ScLiRb₂H₆ (space group Fm3̄m, cubic) / HSE / cell volume: 610.7 Å³ / number of atoms in the cell: 40